Calculated properties

Cs2TlBiCl6 in Fm-3m | rSCAN | unit cell volume 1487 Å³ | number of atoms in the cell 40
antifluorite K₂S | r²SCAN | unit cell volume (12 atoms) 406.8 Å³